DFT results

r2SCAN shifted to the HSE06 gap gives Al3 B4 O12 Sn1 [R32] a real part of the refractive index at 589 nm with the electric field perpendicular to c of 1.68 and a n (E ∥ c, λ = 589 nm) of 1.54.
r²SCAN predicts that Co1 Ni7 Si8 [P-1] (T = 600 K) (remark: metallic, and in good metals electrons carry most of the heat; the lattice part leaves out scattering by electrons, so may be too high) has a lattice heat conductivity of 5.0 W m-1 K-1, a κL (isotopically pure) of 5.0 W m-1 K-1, a κph with boundary scattering for 100 nm grains of 4.0 W m-1 K-1, a lattice thermal diffusivity of 1.5 mm²/s, a CV/V of 3.37 MJ/(m³ K) and a mode-heat-capacity-weighted average anharmonic linewidth as a percentage of frequency of 2.2.
r2SCAN with HSE06 band edges predicts that La3Sn7 on top of CdTe(001) (remark: this method failed its lab check) has an electron Schottky barrier of 0.32 eV and a hole Schottky barrier of 0.93 eV.
r2SCAN+rVV10 gives Ce1 Cs3 La3 S8 [R-3m] a hull distance of 29 meV atom⁻¹, a cohesive energy of 5.08 eV per atom and a mass per unit volume of 3.97 g/cm^3.
r2SCAN+rVV10 gives NbMoS4 [P-6m2] a (ρλ)_max (worst transport axis) of 214 ×10⁻¹⁶ Ω m².
r²SCAN gives Cs2 Sn1 Te4 Zn2 [C2/m] a hole effective mass mh* harmonically averaged over directions of 0.778 m₀.
HSE predicts that the (10-10) facet of As2 O6 Sr1 [P-31m] (a half-occupied layer of SrO2 termination above As, from the bulk band edges) has a surface ionization potential of 7.88 eV.
r2SCAN with HSE06 band edges predicts that a Ni monovacancy (V(Ni)) in 2H-barium nickelate (in the growth environment that most promotes this defect) has a formation energy in the +1 charge state with the Fermi level at the valence band maximum of 3.32 eV, a formation energy in the 0 charge state with the Fermi level at the valence band maximum of 4.78 eV, a formation energy in the -1 charge state with the Fermi level at the valence band maximum of 6.28 eV and a formation energy in the -4 charge state with the Fermi level at the valence band maximum of 12.11 eV.
r2SCAN+rVV10 shifted to the HSE06 gap gives Cu2 Rb2 Se4 Th1 [C2/m] a long-wavelength index of refraction of 2.45, an electronic dielectric constant of 5.99, a 589 nm refractive index of 2.69, a long-wavelength refractive-index anisotropy of 0.228, a birefringence value (Δn) at λ = 589 nm of 0.344 and an E_onset (direct absorption, α = 1/μm) of 2.17 eV.
r²SCAN predicts that YSc4Mg2 [Cmmm] has an ε1 at 633 nm of -5.3 and an ε″(633 nm) of 13.
r²SCAN predicts that Al2 Cr1 Cu1 Ir2 Zr2 [P-4m2] has a magnetization M of 0.38 μ_B/atom.
r²SCAN gives Ca1 Lu2 O4 [Pnma] a maximum phonon frequency of 667 cm^-1, a maximum longitudinal phonon frequency at the Gamma point of 667 cm^-1, an average phonon wavenumber of 295 cm^-1, a TD derived from the average phonon frequency of 565 K, a maximum phonon gap of 46 cm^-1 and a phonon zero-point energy EZP of 54.8 meV atom⁻¹.
r²SCAN gives MgF2 (magnesium fluoride) [Cmcm] a mass per unit volume of 2.70 g/cm^3, an energy relative to competing phases of 169 meV atom⁻¹ and a cohesive energy of 4.82 eV per atom. In the lab, MgF2 (P42/mnm) shows a cohesive energy of 336.82 kcal/mol, or 4.8686 eV per atom (single crystal, atomization enthalpy at 298.15 K). In the lab, MgF2 (sellaite, P42/mnm) shows a density of 3.18 g/cm³.
r²SCAN gives Al1 N3 Nd2 [C2/c] a modulus of rigidity (G) of 78 GPa and an elastic modulus of 199 GPa.
r2SCAN+rVV10 gives the (2-1-16) facet of Ag3 Te3 Y1 [R-3] (Ag2Te2 termination above AgTe, from the bulk band edges) a surface ionization potential of 5.10 eV.
r²SCAN predicts that Ca6 Ga2 Rh1 [P-62m] has an electron occupation of the 4d subshell per rhodium atom of 9.1, a centroid of the occupied Rh 4d PDOS (EF = 0) of -1.98 eV, an electron occupation of the 4s subshell per gallium atom of 1.7, a centroid of the occupied Ga 4s PDOS (EF = 0) of -5.69 eV, an electron occupation of the 4p subshell per gallium atom of 3.3 and a centroid of the occupied Ga 4p PDOS (EF = 0) of -1.10 eV.
HSE predicts that perovskite europium manganite has a calculated Eg of 0.00 eV.
GGA-PBEsol predicts that a (110) film of Pd8In (about 12 Å thick ({100} on the underlying cubic axes)) has an a of 3.907 Å, a b lattice parameter of 11.76 Å, a mean nearest-neighbour distance of 2.740 Å and a vertical height h between the lowest and highest atoms of 9.771 Å.
r²SCAN predicts that Ga7 Pd3 [Im-3m] (remark: doubtful) has a mean density of states in a window of roughly ±0.4 eV centred on EF of 0.258 states/eV per atom.
r²SCAN gives Ag1 F6 Ru1 Tl1 [C2] a mean Bader atomic volume of thallium of 31.3 Å^3, a mean Bader atomic volume of silver of 21.5 Å^3, a mean Bader atomic volume of ruthenium of 10.7 Å^3 and a mean Bader atomic volume of fluorine of 15.6 Å^3.
r²SCAN predicts that monoclinic lanthanum scandium borate [C2/c] has a B/G of 2.98, a longitudinal acoustic velocity of 7.66 km/s, a transverse speed of sound of 3.69 km/s, an average sound speed v_avg of 4.14 km/s, a TD of 553 K and a minimal lattice thermal conductivity (k_min) of 1.7 W m-1 K-1.
MACE-MPA-0+D3(BJ) (machine-learned potential) gives SnGe2Se6 [C2/c] (remark: without LO-TO splitting) an ω_max(Γ) of 269 cm^-1.
r²SCAN gives Al5 La1 [P6/mmm] a ΔEf of -0.29 eV per atom.
HSE predicts that Au8 Ba3 Pt1 [R-3m] has a ΔEf of -0.52 eV per atom.